First-principles data

Ti2Al5Si [P-4m2] was studied in PBE, where its magnetic moment equals 0.00 μB per formula unit. AgTaO3 [Pnma] was studied in r2SCAN, where its magnetic moment equals 0.00 μB/formula unit. CsPd2As2 [I4/mmm] was studied in r2SCAN, where its magnetic moment per formula unit equals 0.00 μB. Within r2SCAN, Re3CoOs [Amm2] is found to have a total spin moment per formula unit of 0.00 μB.